{"compound": "Mn₃Co₃Si₂", "space_group": "R3m", "method": "r2SCAN", "ε_2 at 3 eV excluding the intraband (Drude) term": 21, "ε_2 at 5 eV excluding the intraband (Drude) term": 10}
{"compound": "Th₂Au", "space_group": "I4/mcm", "method": "r2SCAN", "ε_2 at 0.5 eV excluding the intraband (Drude) term": 160, "ε_2 at 0.75 eV excluding the intraband (Drude) term": 81, "ε_2 at 1 eV excluding the intraband (Drude) term": 66, "ε_2 at 1.25 eV excluding the intraband (Drude) term": 51, "ε_2 at 1.5 eV excluding the intraband (Drude) term": 38, "ε_2 at 2 eV excluding the intraband (Drude) term": 25}
{"compound": "Hf₅SnGe₂", "space_group": "I4/mcm", "method": "r2SCAN", "ε_2 at 0.5 eV excluding the intraband (Drude) term": 68, "ε_2 at 0.75 eV excluding the intraband (Drude) term": 35, "ε_2 at 1 eV excluding the intraband (Drude) term": 26, "ε_2 at 1.25 eV excluding the intraband (Drude) term": 19, "ε_2 at 1.5 eV excluding the intraband (Drude) term": 16, "ε_2 at 2 eV excluding the intraband (Drude) term": 16}
{"compound": "Sr2ScPt7P3", "space_group": "I-4m2", "method": "r2SCAN", "ε_2 at 3 eV excluding the intraband (Drude) term": 12, "ε_2 at 5 eV excluding the intraband (Drude) term": 7.6}
{"compound": "Y4MgAg5", "space_group": "P4/mmm", "method": "r2SCAN", "ε_2 at 3 eV excluding the intraband (Drude) term": 6.1, "ε_2 at 5 eV excluding the intraband (Drude) term": 4.7}
{"compound": "TiMoP₂", "space_group": "P3̄m1", "method": "r2SCAN", "ε_2 at 0.5 eV excluding the intraband (Drude) term": 53, "ε_2 at 0.75 eV excluding the intraband (Drude) term": 35, "ε_2 at 1 eV excluding the intraband (Drude) term": 35, "ε_2 at 1.25 eV excluding the intraband (Drude) term": 33, "ε_2 at 1.5 eV excluding the intraband (Drude) term": 35, "ε_2 at 2 eV excluding the intraband (Drude) term": 22}
{"compound": "LiCaSn", "space_group": "P6̄m2", "method": "r2SCAN", "ε_2 at 3 eV excluding the intraband (Drude) term": 7.6, "ε_2 at 5 eV excluding the intraband (Drude) term": 6.2}
{"compound": "ScAu₃Zn₂", "space_group": "P3̄m1", "method": "r2SCAN", "ε_2 at 3 eV excluding the intraband (Drude) term": 9.8, "ε_2 at 5 eV excluding the intraband (Drude) term": 7.3}
{"compound": "WIr2Zn2", "space_group": "Cmmm", "method": "r2SCAN", "ε_2 at 3 eV excluding the intraband (Drude) term": 20, "ε_2 at 5 eV excluding the intraband (Drude) term": 12}
{"compound": "PtSnTe4", "space_group": "P2/m", "method": "r²SCAN+rVV10", "ε_2 at 0.5 eV excluding the intraband (Drude) term": 12, "ε_2 at 0.75 eV excluding the intraband (Drude) term": 22, "ε_2 at 1 eV excluding the intraband (Drude) term": 39, "ε_2 at 1.25 eV excluding the intraband (Drude) term": 31, "ε_2 at 1.5 eV excluding the intraband (Drude) term": 34, "ε_2 at 2 eV excluding the intraband (Drude) term": 30}
{"compound": "Sc3RhC4", "space_group": "Immm", "method": "r2SCAN", "ε_2 at 3 eV excluding the intraband (Drude) term": 12, "ε_2 at 5 eV excluding the intraband (Drude) term": 9.0}
{"compound": "V₂Mn", "space_group": "I4/mmm", "method": "r2SCAN", "ε_2 at 3 eV excluding the intraband (Drude) term": 26, "ε_2 at 5 eV excluding the intraband (Drude) term": 9.5}